Computed values

Si0.03125Ge0.96875/Si0.25Ge0.75 on Si0.25Ge0.75(001) was studied in HSE06 with spin–orbit coupling, where its conduction band step from the first layer to the second layer equals -0.037 eV, its valence band step from the second layer to the first layer equals 0.223 eV, its computed bandgap of the first layer equals 0.739 eV and its computed bandgap of the second layer equals 0.925 eV. A neutral Ni vacancy in TiNiPd2 in #63 (Ni-rich) was studied in r2SCAN, where its formation energy E_f equals 1.76 eV. CaCuBi in #129 was studied in r²SCAN+SOC, where its near-Fermi-level density of states (DOS, window half-width ≈ 0.4 eV) equals 0.135 states/eV per atom. Within r2SCAN, a neutral Au vacancy (next to 4 Ag and 8 Au) in VAu6Ag in #123 (32-atom cell) is found to have a near-Fermi-level density of states (DOS, window half-width ≈ 0.4 eV) of 0.517 states/eV per atom, a net spin magnetization integrated over the cell of 0.000 μB and a largest single-site spin moment (m_max) of 2.695 μB.